First-principles data

r2SCAN predicts that the (112) surface of SrAg2Si2 (I4/mmm) (ending in Si over SrAg2) has a work function of 3.92 eV.